Calculated properties

Within DFT (PBEsol), Ta4W4InSe in #107 is found to have a cell volume V (20 atoms) of 357.2 Å³. AcLu3O6 in #8 was studied in HSE06 hybrid DFT, where its volume of the unit cell (Z = 2) equals 285.4 Å³ and its volume per atom equals 14.27 Å³. Within DFT (PBEsol), CsKZn2As2 in P-3m1 is found to have a unit-cell volume of 167.1 Å³, a number of atoms in the cell of 6 and a volume per atom of 27.85 Å³. copper bismuth oxide (Bi2CuO4) in #135 was studied in r2SCAN meta-GGA, where its volume of the conventional unit cell equals 469.8 Å³, its number of atoms in the cell equals 28 and its volume per atom equals 16.78 Å³. Within r2SCAN meta-GGA, infinite-layer SrCuO2 is found to have a cell volume (4 atoms) of 52.62 Å³ and a volume per atom of 13.15 Å³. LaIrGe in #129 was studied in r²SCAN+rVV10, where its volume of the conventional unit cell (6 atoms) equals 130.5 Å³. Y4PSb3 in #65 was studied in DFT (PBEsol), where its unit-cell volume equals 430.2 Å³, its number of atoms in the cell equals 16 and its volume per atom equals 26.89 Å³. Within DFT (PBEsol), rock salt lanthanum nitride in #225 is found to have a volume of the unit cell of 145.0 Å³ and a number of formula units Z of 4. Within r2SCAN meta-GGA, barium gallate (BaGa2O4) in #5 is found to have a cell volume (28 atoms) of 486.4 Å³. Co2C in Pnnm was studied in r2SCAN meta-GGA, where its cell volume V (6 atoms) equals 53.49 Å³ and its volume per atom equals 8.915 Å³. Within r²SCANh, Sr24VW7O48 in #2 is found to have a unit cell volume of 1130 Å³ and a number of formula units Z of 1. Within DFT (PBEsol), rock salt cadmium selenide is found to have a unit cell volume (Z = 4) of 179.4 Å³. BaSrCl4 in #166 was studied in HSE12, where its unit-cell volume (hexagonal axes) equals 552.8 Å³, its number of atoms in the cell equals 18 and its volume per atom equals 30.71 Å³. Within PET-OMat-S (machine-learned potential), Hf3NbN4 in #221 is found to have a volume of the unit cell (Z = 1) of 91.85 Å³ and a volume per atom of 11.48 Å³. Within r2SCAN meta-GGA, ZrHf7Si8 in #47 is found to have a unit cell volume (16 atoms) of 281.8 Å³. Cd6TeSSe4 in Cm was studied in Stillinger-Weber (force field), where its unit cell volume (24 atoms) equals 675.6 Å³ and its volume per atom equals 28.15 Å³.